Computed values

BaScZn4 in P6/mmm by DFT-r2SCAN => shear modulus μ 23.0 GPa, Young's modulus 60.5 GPa, Poisson's ratio 0.31, crystal density 5.51 g/cm^3, bulk modulus B 53.2 GPa, elastic anisotropy index Aᵁ 4.6